SrMg₂As₂ (space group #139) was studied in r2SCAN meta-GGA, where its hole conductivity effective mass (directional harmonic mean) equals 0.435 m_e and its median photon energy of the optical transitions equals 4.097 eV.

Ba₃ZnAs₂O (space group #123) (under an applied pressure of 2 GPa) was studied in DFT-LDA, where its hole conductivity effective mass (directional harmonic mean) equals 0.231 m_e.

Within r2SCAN meta-GGA, CaB2Te4 (space group I4/m) is found to have a hole conductivity effective mass (directional harmonic mean) of 0.562 m_e.

Within optB88-vdW, Ba₂ZnS₃ (space group #62) (biaxially strained by +0.8% in the (001) plane) is found to have a hole conductivity effective mass (directional harmonic mean) of 0.692 m_e.

Within r²SCAN+rVV10, AgCuCdSnSe₂S₂ (space group #1) (remark: doubtful: the gap is so narrow that the bands may be inverted) is found to have a hole conductivity effective mass (directional harmonic mean) of 0.391 m_e.